{"formula": "chalcopyrite CdSnSb₂", "xc": "r²SCAN+rVV10", "rms displacement at 298 K (Cd, c) [Å]": 0.152, "rms displacement at 298 K (Cd, perpendicular to c) [Å]": 0.151, "rms displacement at 298 K (Sn, c) [Å]": 0.118, "rms displacement at 298 K (Sn, perpendicular to c) [Å]": 0.124, "rms displacement at 298 K (Sb, c) [Å]": 0.126, "rms displacement at 298 K (Sb, perpendicular to c) [Å]": 0.125}
{"formula": "CsHBrCl", "sg": "Ima2, orthorhombic", "xc": "r²SCAN+rVV10", "rms displacement at 298 K (Br, a) [Å]": 0.238, "rms displacement at 298 K (Br, b) [Å]": 0.201, "rms displacement at 298 K (Br, c) [Å]": 0.208, "rms displacement at 298 K (Cl, a) [Å]": 0.258, "rms displacement at 298 K (Cl, b) [Å]": 0.207, "rms displacement at 298 K (Cl, c) [Å]": 0.222}
{"formula": "feldspar-type SrGa₂Si₂O₈", "xc": "r2SCAN meta-GGA", "rms displacement at 298 K (Si, a) [Å]": 0.081, "rms displacement at 298 K (Si, b) [Å]": 0.087, "rms displacement at 298 K (Si, c) [Å]": 0.081, "rms displacement at 298 K (O, a) [Å]": 0.114, "rms displacement at 298 K (O, b) [Å]": 0.118, "rms displacement at 298 K (O, c) [Å]": 0.109}
{"formula": "NaTa₃O₈", "sg": "Ibam, orthorhombic", "xc": "r2SCAN meta-GGA", "rms displacement at 298 K (O, a) [Å]": 0.077, "rms displacement at 298 K (O, b) [Å]": 0.080, "rms displacement at 298 K (O, c) [Å]": 0.077}
{"formula": "BiSc(BO₃)₂", "sg": "R-3, rhombohedral", "xc": "r2SCAN meta-GGA", "rms displacement at 298 K (Bi, c) [Å]": 0.081, "rms displacement at 298 K (Bi, perpendicular to c) [Å]": 0.079, "rms displacement at 298 K (Sc, c) [Å]": 0.075, "rms displacement at 298 K (Sc, perpendicular to c) [Å]": 0.070, "rms displacement at 298 K (B, c) [Å]": 0.085, "rms displacement at 298 K (B, perpendicular to c) [Å]": 0.073}
{"formula": "VSb3(PO4)6", "sg": "P1", "xc": "r²SCAN+U", "rms displacement at 298 K (P, a) [Å]": 0.066, "rms displacement at 298 K (P, b) [Å]": 0.066, "rms displacement at 298 K (P, c) [Å]": 0.069, "rms displacement at 298 K (O, a) [Å]": 0.097, "rms displacement at 298 K (O, b) [Å]": 0.098, "rms displacement at 298 K (O, c) [Å]": 0.103}
{"formula": "Cs₃TaS₄", "sg": "Pnma, orthorhombic", "xc": "r²SCAN+rVV10", "rms displacement at 298 K (Cs, a) [Å]": 0.165, "rms displacement at 298 K (Cs, b) [Å]": 0.205, "rms displacement at 298 K (Cs, c) [Å]": 0.165, "rms displacement at 298 K (Ta, a) [Å]": 0.123, "rms displacement at 298 K (Ta, b) [Å]": 0.158, "rms displacement at 298 K (Ta, c) [Å]": 0.122}
{"formula": "NaSr₂IO₆", "sg": "P2₁/c, monoclinic", "xc": "r2SCAN meta-GGA", "rms displacement at 298 K (I, a) [Å]": 0.062, "rms displacement at 298 K (I, b) [Å]": 0.064, "rms displacement at 298 K (I, c) [Å]": 0.061, "rms displacement at 298 K (O, a) [Å]": 0.099, "rms displacement at 298 K (O, b) [Å]": 0.103, "rms displacement at 298 K (O, c) [Å]": 0.100}